{"formula": "SiO₂ (100) (P4₁2₁2) grown on rhombohedral BaTiO₃ (112̄0)", "xc": "r2SCAN+rVV10", "closest atomic contact across the interface [Å]": 1.60}
{"formula": "TaNbGa₂", "sg": "#26", "xc": "r2SCAN", "bulk modulus B0 [GPa]": 177}
{"formula": "ZrNbMoIr", "sg": "#216", "case": "Sn incorporated on the Nb sublattice (Sn_Nb), 25% Sn", "xc": "HSE06", "near-Fermi-level density of states (DOS, window half-width ≈ 0.4 eV) [states/eV per atom]": 0.277}
{"formula": "Ti3MoCN3", "sg": "Pmm2", "xc": "PBEsol+DMFT", "largest long-lived d-shell local moment in the paramagnetic state [μ_B]": 0.177, "maximum short-time (τ = 0) d-shell moment [μ_B]": 1.710, "effective mass enhancement": 1.160}
{"formula": "Bi₂Sb₂Te₃", "sg": "#166", "xc": "r2SCAN+rVV10", "plasma energy [eV]": 1.01, "RMS Fermi velocity [×10⁵ m/s]": 5.77, "ρλ [×10⁻¹⁶ Ω m²]": 299, "lowest free-carrier plasma energy [eV]": 0.62, "plasma frequency along the direction where it is highest [eV]": 1.16, "resistivity–mean free path product along the best axis [×10⁻¹⁶ Ω m²]": 229}
{"formula": "Sc₁₂Ga₃SbO₂₄", "sg": "#146", "xc": "HSE06", "enthalpy of formation [eV per atom]": -3.19}
{"formula": "L12-ordered Fe₃Pt", "case": "+1.2% biaxial strain in the (110) plane", "xc": "MEAM (force field)", "remark": "without LO-TO splitting", "highest-frequency Γ mode without LO–TO splitting [1/cm]": 227}
{"formula": "Mg₂H₂O₃", "sg": "#164", "xc": "HSE06+D3", "remark": "without LO-TO splitting", "highest-frequency Γ mode without LO–TO splitting [1/cm]": 3986}
{"formula": "Hf₂AlGe₃", "sg": "#38", "case": "(001)-oriented surface", "xc": "r2SCAN", "surface energy [J/m^2]": 1.79}
{"formula": "YBiW₂N₆", "sg": "#146", "case": "(101̄4)-oriented surface", "xc": "r2SCAN", "remark": "may be polar", "surface energy [J/m^2]": 1.65}
{"formula": "Cd4ZnSTe4", "sg": "R3m", "case": "-0.5% biaxial strain in the (11-20) plane", "xc": "LDA", "mean atomic volume [Å^3/atom]": 30.2}
{"formula": "MnCo2Ga8", "sg": "Cmmm", "xc": "r2SCAN", "bulk modulus B0 [GPa]": 91}
{"formula": "KSbClF₃", "sg": "#61", "xc": "HSE06", "calculated Eg [eV]": 5.83}
{"formula": "BaAg₂SiSe₃S", "sg": "#1", "xc": "r2SCAN+rVV10", "average atomic basin volume of silver from Bader analysis [Å^3]": 21.8, "average atomic basin volume of barium from Bader analysis [Å^3]": 26.7, "average atomic basin volume of silicon from Bader analysis [Å^3]": 7.5, "average atomic basin volume of selenium from Bader analysis [Å^3]": 31.3, "average atomic basin volume of sulfur from Bader analysis [Å^3]": 28.2}
{"formula": "Hf₄Al₂CB", "sg": "#164", "xc": "r2SCAN", "phonon-limited in-plane resistivity ρab at 300 K [uOhm cm]": 27.61, "ρph(300 K) along c [uOhm cm]": 286.2, "electron-phonon coupling strength λ": 0.620, "electron mean free path (EMFP) at 300 K [nm]": 4.648}
{"formula": "zinc-blende ZnSe", "case": "Zn-on-Se antisite defect (Zn_Se)", "xc": "HSE06", "(+1/+2) CTL above the VBM [eV]": 1.42, "(+1/+2) CTL below the CBM [eV]": 0.99, "(0/+1) CTL above the VBM [eV]": 1.71, "(0/+1) CTL below the CBM [eV]": 0.70, "(-1/0) CTL above the VBM [eV]": 2.33, "(-1/0) CTL below the CBM [eV]": 0.09}
{"formula": "YVO4", "sg": "I41/amd", "case": "Mo on V's site", "xc": "DD-RSH-CAM", "remark": "further charges may be stable", "E_ZPL (hole capture, initial charge 0) [eV]": 4.64, "reorganization energy for hole capture by the q = 0 defect [eV]": 1.43, "mean phonon energy Eph for capture of a hole by the 0 charge state [meV]": 89, "lower bound on the Huang–Rhys factor S for hole capture in charge state 0": 16.1, "classical barrier for nonradiative hole capture in charge state 0 [eV]": 1.81, "emission peak energy for radiative hole capture in charge state 0 [eV]": 3.21}
{"formula": "TiV₃S₈", "sg": "#186", "xc": "r2SCAN", "magnetization [T]": 0.16, "P(EF) [%]": 91}
{"formula": "Hf2SiAs3", "sg": "P-4m2", "xc": "r2SCAN", "unscreened free-carrier plasma energy ħω_p [eV]": 3.92, "smallest principal Drude plasma energy ħω_p [eV]": 1.98, "lowest bulk plasmon energy [eV]": 19.77, "solar absorptance at zero transmittance [%]": 48, "luminous transmittance of a 10 nm thick film [%]": 24, "energy width ΔE of the hyperbolic window [eV]": 0.00}
{"formula": "La₈RuRh₂Pt", "sg": "#10", "xc": "r2SCAN", "average Bader charge of La [e]": 1.05, "average Bader charge of Ru [e]": -2.10, "average Bader charge of Rh [e]": -2.07, "average Bader charge of Pt [e]": -2.16}
{"formula": "Y6O", "sg": "P-31m", "xc": "TPSS", "enthalpy of formation [eV per atom]": -0.84}
{"formula": "Be₅Te₃Se₂", "sg": "#119", "xc": "r2SCAN+rVV10", "mean atomic volume [Å^3/atom]": 20.2}
{"formula": "Zr6NiZn2", "sg": "P-62m", "xc": "r2SCAN", "log-log slope of magnetic moment versus volume": 3.24, "B [GPa]": 104}
{"formula": "Zr₃NbSn₂C₂", "sg": "#156", "xc": "r2SCAN", "shear modulus [GPa]": 80.9, "Young modulus [GPa]": 204, "Poisson ratio (ν)": 0.26, "mass density [g/cm3]": 7.48, "B [GPa]": 143, "universal anisotropy index A^U": 0.18}